First-principles data

When Mo2FeCo3 (P63/mmc, No. 194) is calculated with r2SCAN, the cell volume V is 149.2 Å³ and the number of atoms in the cell is 12.
We ran HSE06 on Pb2Zn2SeTe3 (P-4m2, No. 115) and found that its cell volume V is 280.0 Å³ and its number of formula units Z is 1.